Simulation summary

formula & space group & functional & remark & magnetization M [μB/atom] \\
\hline
ThSi2-type BaGe₂ & - & PBE & - & 0.00 \\
HfTa₃Se₂ & No. 99 & r²SCAN+rVV10 & - & 0.00 \\
NaTlO₂ & No. 166 & PBE & - & 0.00 \\
ZrNiH & No. 63 & r²SCAN & - & 0.00 \\
NaSmGeS₄ & No. 4 & r²SCAN & 4f moments left out & 0.00 \\
YPd3B & Pm-3m & r²SCAN & - & 0.00 \\
GaTeBr & No. 164 & r²SCAN+rVV10 & - & 0.00 \\
RbNa₂ScF₆ & No. 159 & r²SCAN & - & 0.00 \\
NaV₂F₆ & No. 162 & r²SCAN+rVV10 & the magnetic order is undecided & 0.56 \\
KTaSiO₅ & No. 32 & r²SCAN & - & 0.00 \\
AgAlS₂ & No. 156 & r²SCAN & - & 0.00 \\
BiRhTe & No. 198 & r²SCAN & - & 0.00 \\
RbTl₂VO₄ & No. 11 & r²SCAN+rVV10 & - & 0.00 \\
LiRuCuSi & No. 131 & r²SCAN & - & 0.00 \\
In2HfCl6 & P21/c & r²SCAN+rVV10 & - & 0.00 \\
U₂SbN₂ & No. 139 & r²SCAN+rVV10 & - & 0.60 \\
Sc₂IrCu & No. 225 & PBE & - & 0.00 \\
K2LiWSb3O12 & P312 & r²SCAN & - & 0.00 \\
AlB2-type ScB₂ & - & PBE & - & 0.00 \\
V₂SI₂ & No. 70 & r²SCAN & - & 0.00 \\
TlFeSe₂ & No. 33 & r²SCAN & - & 0.00 \\
ErScSb & P4/nmm & PBE & 4f moments left out & 0.10 \\
Fe₂Si & No. 63 & r²SCAN & - & 1.51 \\
NaMgBi & No. 129 & r²SCAN+rVV10 & - & 0.00 \\